Computed values

We ran PET-OMAD-S (machine-learned potential) on cubic TiSi2 [Fm-3m] and found that its energy relative to the Fddd phase is 677.8 meV per atom.